r2SCAN+rVV10 shifted to the HSE06 gap run on orthorhombic PaNaSe2S (Cmcm) finished: computed absorption onset energy minus bandgap = 0.15 eV, absorption threshold for vertical transitions at α = 10 μm⁻¹ = 2.50 eV, coefficient of direct absorption for 589 nm light = 0.00 per μm, theoretical maximum power conversion efficiency of a 0.5 μm thick solar cell from direct absorption = 14.2 %
r2SCAN+rVV10 run on orthorhombic Al5Sb3Se3 (Pmm2) finished: formation enthalpy = -0.54 eV/atom
r2SCAN+U run on Li3Cr3TiO8 (R-3m) finished: ΔE_hull = 45 meV atom⁻¹, theoretical density = 4.10 g/cm3
r2SCAN, harmonic run on orthorhombic W2O5 (Cmmm) finished: min ω_opt(Γ) (r2SCAN, < 0 if imaginary) = 78 1/cm, highest Γ-point phonon frequency without LO-TO splitting (r2SCAN) = 732 1/cm, softest cell-doubling zone-boundary phonon in r2SCAN (imaginary frequencies given as negative) = 34 1/cm, frequency of the most unstable phonon mode from r2SCAN (negative, or 0 if all modes are stable) = 0 1/cm, r²SCAN maximum phonon frequency ω_max = 889 1/cm, mean phonon wavenumber at the r²SCAN level = 391 1/cm
r2SCAN+rVV10 and r2SCAN run on sphalerite ZnTe finished: vibrational frequency with the highest IR intensity = 181 1/cm, highest infrared intensity among the vibrational modes = 271 km/mol, total IR intensity = 271 km/mol, frequency of the highest polar LO mode = 207 1/cm [experimental value: zone-centre LO phonon 206 cm⁻¹ (ZnS structure, infrared reflectivity oscillator fit)]
r²SCAN run on Hf7B6C3 (Cmmm) finished: computed band gap with SOC = 0.00 eV
HSE06+SOC run on tetragonal ordered Ba0.5Sr0.5TiN2 (P4mm), p-type carriers finished: thermoelectric power (TEP) at 900 K with doping of 1e+18 per cubic centimetre = 800 μV K⁻¹, thermoelectric power (TEP) at 900 K with doping of 1e+19 per cubic centimetre = 601 μV K⁻¹, thermoelectric power (TEP) at 900 K with doping of 1e+20 per cubic centimetre = 403 μV K⁻¹, thermoelectric power (TEP) at 900 K with doping of 1e+21 per cubic centimetre = 209 μV K⁻¹
r²SCAN run on tetragonal NiMo4Ge3 (I4/mcm), (321) surface plane, nonmagnetic calculation finished: surface energy γ = 1.86 J m-2
r2SCAN+SOC run on tetragonal CdGeN2 (I-42d), p-type carriers (remark: The undoped crystal's own electrons and holes change the coefficient by 10 μV/K or more up to 10¹⁸ per cm³ at 900 K, and the second set's often at heavier doping and lower temperature too. Those values hang on the gap, and on giving electrons and holes the same relaxation time. r2SCAN usually makes a gap too narrow. HSE06 gives these bands a gap of 2.03 eV) finished: thermoelectric power (TEP) at 600 K with doping of 1e+18 per cubic centimetre = 801 μV K⁻¹, thermoelectric power (TEP) at 600 K with doping of 1e+19 per cubic centimetre = 603 μV K⁻¹, thermoelectric power (TEP) at 600 K with doping of 1e+20 per cubic centimetre = 406 μV K⁻¹, thermoelectric power (TEP) at 600 K with doping of 1e+21 per cubic centimetre = 218 μV K⁻¹
HSE06 run on tetragonal RuNdAsO (P4/nmm) (remark: 4f levels left out) finished: computed energy band gap = 0.00 eV
r²SCAN run on tetragonal Zn12Er (I4/mmm), (110) surface plane, 2 Zn termination above 2 Zn and 2 Zn and, on the other side, 2 Zn termination above 2 Zn and ErZn2 finished: surface energy γ̄ (mean of top and bottom surfaces) = 1.33 J m-2, mean tensile surface stress averaged over in-plane directions = 1.9 N/m
HSE06+SOC run on Cu2ZnSnTe3Se (Cm) finished: intrinsic conductivity normalised by the scattering time τ along the axis of highest σ at 300 K = 0.0059 ×10¹⁸ per Ω m s, intrinsic conductivity normalised by the scattering time τ along the axis of highest σ at 600 K = 0.24 ×10¹⁸ per Ω m s, intrinsic conductivity normalised by the scattering time τ along the axis of highest σ at 900 K = 1.1 ×10¹⁸ per Ω m s, undoped conductivity-to-relaxation-time ratio in the second most conductive principal direction at 300 K = 0.0039 ×10¹⁸ per Ω m s, undoped conductivity-to-relaxation-time ratio in the second most conductive principal direction at 600 K = 0.16 ×10¹⁸ per Ω m s, undoped conductivity-to-relaxation-time ratio in the second most conductive principal direction at 900 K = 0.70 ×10¹⁸ per Ω m s
r2SCAN+rVV10 run on monoclinic Ba8N2S (C2/m) finished: C44 = 4.9 GPa, C55 = 5.5 GPa, C66 = 5.1 GPa, C15 = -0.2 GPa, C25 = -2.0 GPa, C35 = -0.5 GPa
r²SCAN run on monoclinic ordered Rb0.5K1.5MgSn (Pm) finished: closest Mg–Sn contact distance = 2.78 angstrom, closest K–Sn contact distance = 3.77 angstrom, NN K–K separation = 3.79 angstrom, closest Rb–K contact distance = 3.80 angstrom
Boltzmann equation in r2SCAN+U run on rhombohedral CoBeCuO3 (R3m), temperature: 300 finished: r2SCAN+U direction-averaged lattice thermal conductivity κL at 300 K = 100.4 W/(m K), lowest directional κL at 300 K (r2SCAN+U, phonon BTE) = 68.22 W/(m K), κ_lat anisotropy ratio (max/min) at 300 K from BTE calculations using r2SCAN with a Hubbard U correction = 1.71, r2SCAN+U BTE mode-averaged phonon linewidth normalized by frequency at 300 K = 0.96 %, off-diagonal share of the phonon thermal conductivity at 300 K in an r2SCAN+U BTE calculation = 0.07 %
HSE06 run on monoclinic Dy2PbTe4 (P2/m) (remark: without LO-TO splitting) finished: top zone-centre optical mode = 146 1/cm